r²SCAN gives AgCuPO4 [P21/c] a vibrational entropy S$_{vib}$ at T = 50 K of 19.6 J/(mol K), a vibrational entropy S$_{vib}$ at T = 100 K of 53.2 J/(mol K), a vibrational entropy S$_{vib}$ at T = 200 K of 111.3 J/(mol K), a vibrational entropy S$_{vib}$ at T = 298 K of 156.8 J/(mol K), a vibrational entropy S$_{vib}$ at T = 600 K of 256.2 J/(mol K) and a vibrational entropy S$_{vib}$ at T = 1000 K of 338.8 J/(mol K).
r²SCAN predicts that Y$_{2}$Co$_{2}$Te [#194] has an E$_{hull}$ of 0.0 meV atom⁻¹, an atomisation energy per atom of 4.73 eV atom⁻¹, a Fermi-level density of states of 0.36 per eV per atom, a bare Sommerfeld coefficient of 4.30 mJ/(mol K²), a ρ of 6.29 g/cm^3 and an E$_{form}$ (SOC) of -0.733 eV atom⁻¹.